Task: estimate the r2SCAN meta-GGA result for rhombohedral NaThS₂ (space group #166).
Answer: total magnetic moment 0.00 μB/formula unit

Task: estimate the HSE06 hybrid DFT result for chalcopyrite InGaSb₂.
Answer: net magnetic moment 0.00 μB per formula unit

Task: estimate the r2SCAN meta-GGA result for tetragonal LuYS₂ (space group #123).
Answer: magnetic moment 0.00 μB per formula unit

Task: estimate the r²SCAN+U result for monoclinic RbNiPdF₆ (space group #5).
Answer: total magnetic moment 3.00 μB/formula unit